- monoclinic Mn2SCl2 [No. 12]: PBEsol+SOC largest on-site spin moment 4.275 Bohr magnetons, largest absolute orbital contribution to an atom's magnetic moment 0.004 Bohr magnetons
- trigonal PaVSiO6 [No. 149]: r2SCAN V_zz(O) -4.61 ×10²¹ V/m², η_Q(O) 0.87, O quadrupolar coupling constant C_Q (absolute value) 2.85 MHz, position of the highest-frequency peak in the oxygen NQR spectrum 0.770 MHz
- monoclinic SrNb3O7N [No. 8]: r2SCAN V/N 14.4 Å³/atom
- tetragonal TiAg2 [No. 129]: PET-MAD-S 1.6 (machine-learned potential) modulus of rigidity (Hill average) 44.08 GPa, aggregate Young's modulus Y (VRH) 115.9 GPa, elastic constant C11 166.6 GPa, elastic constant C12 60.27 GPa, elastic constant C13 86.97 GPa, elastic constant C33 137.4 GPa